Simulation summary

KNa2Hg3SbP in R3m
functional: PET-OMAD-S (machine-learned potential)
remark: doubtful: it relaxed to a cell whose proportions differ from the given one's by over 8%
lowest ω_opt(Γ) (< 0 if imaginary): -26.19 cm⁻¹